Task: estimate the r²SCAN result for MgTiRhZn [F-43m].
Answer: reflectivity at 450 nm 52 %, reflectivity at 550 nm 56 %, reflectivity at 633 nm 54 % and reflectivity at 650 nm 55 %

Q: What does r2SCAN+rVV10 give for K2TlNbBr8 [P-1]?
A: The Vzz at the Nb nucleus is 3.28 ×10²¹ V/m², the EFG asymmetry parameter η at the Nb site is 0.34, the absolute value of eQV_zz/h at the niobium nucleus is 25.4 MHz and the maximum niobium nuclear quadrupole resonance (NQR) frequency is 4.19 MHz.